Calculated properties

Task: estimate the a search for surface states (r2SCAN) result for monoclinic Cu₂CdSnTe₃Se (space group Cm, no. 8) (remark: a narrow gap among heavy atoms, without spin-orbit coupling).
Answer: theoretical reach of empty surface states into the gap 0.00 eV, theoretical reach of filled surface states into the gap 0.00 eV and theoretical part of the gap that surface states fill 0.00 eV

Task: estimate the a search for surface states (r2SCAN) result for orthorhombic Ac₃UO₇ (space group Cmcm, no. 63).
Answer: theoretical reach of empty surface states into the gap 0.54 eV, theoretical reach of filled surface states into the gap 0.34 eV and theoretical part of the gap that surface states fill 0.88 eV